DFT results

AM05 run on cubic LaF3 [Pm-3m] finished: volume of the unit cell = 101.4 Å³, number of formula units Z = 1